Calculated properties

## Li2CrV3O8 (C2/c)
r²SCAN+U results
conduction-band density-of-states effective mass: 3.2 m_e
effective density of states at the conduction band edge at room temperature: 1.5e+20 cm⁻³
energy offset of the next same-spin conduction band: 0.00 eV
energy of the opposite-spin conduction band minimum above the CBM: 0.67 eV
effective mass of holes: 3.6 m_e
valence-band density-of-states effective mass: 4.4 m_e